Computed values

According to r2SCAN meta-GGA, Ti3SnO7 in No. 11 has a ⟨ε∞⟩ of 6.27.